## Be2SrNa2F8 (space group No. 166)
r2SCAN meta-GGA results
E_form: -3.55 eV/atom

## Ni3PtPdCo3 (space group No. 69)
r2SCAN meta-GGA results
E_form: -0.05 eV/atom

## ZnBeTe2 (space group Cm)
r2SCAN+rVV10 results
E_form: -0.47 eV/atom

## GaPdCr4S8 (space group No. 216)
r2SCAN meta-GGA results
E_form: -0.94 eV/atom

## NiLaAs (space group No. 194)
PET-OMat-S (machine-learned potential) results
E_form: -1.08 eV/atom

## C13H10Cl2O3 (space group P-1)
r2SCAN+rVV10 results
E_form: -0.21 eV/atom

## SnSiO4 (space group No. 65)
DFT-LDA results
E_form: -2.43 eV/atom

## InZn16Y2 (space group No. 160)
r2SCAN meta-GGA results
E_form: -0.27 eV/atom

## BiCu3 (space group No. 221)
r2SCAN meta-GGA results
E_form: 0.30 eV/atom

## Zn5Ni6Ge (space group No. 65)
r2SCAN meta-GGA results
E_form: -0.25 eV/atom

## Cu2HPSe4 (space group No. 1)
DFT (PBEsol) results
E_form: -0.09 eV/atom

## L21 InCu2Sm
r2SCAN meta-GGA results
E_form: -0.36 eV/atom

## AgMgEr (space group No. 189)
r2SCAN meta-GGA results
E_form: -0.28 eV/atom

## Ga5Sb2AsTe3 (space group No. 25)
r2SCAN meta-GGA results
E_form: -0.34 eV/atom

## ZnRh3Ni3 (space group No. 148)
r2SCAN meta-GGA results
E_form: -0.06 eV/atom

## Fe3(PO4)2·8H2O (space group No. 12)
r2SCAN+U+rVV10 results
E_form: -1.47 eV/atom

## In3Y4Mg (space group No. 139)
HSE06 hybrid DFT results
remark: doubtful: it includes the strain energy of another functional's geometry
E_form: -0.52 eV/atom

## SnAl2Pt7 (space group No. 139)
r2SCAN meta-GGA results
E_form: -0.63 eV/atom

## rock-salt sodium fluoride (space group No. 225)
DFT-LDA results
E_form: -2.89 eV/atom
experiment: formation enthalpy -576.5 kJ/mol (rocksalt, 298 K)

## PbAlO(BO3) (space group Pnma)
r2SCAN+rVV10 results
E_form: -2.58 eV/atom

## chromium diarsenide (space group No. 12)
DFT (PBEsol) results
E_form: -0.19 eV/atom

## Ni2Zn2O5 (space group No. 12)
r2SCAN+U results
E_form: -1.23 eV/atom

## Y5Te3 (space group No. 62)
r2SCAN meta-GGA results
E_form: -1.10 eV/atom

## BiZrY (space group No. 129)
DFT (PBEsol) results
E_form: -0.66 eV/atom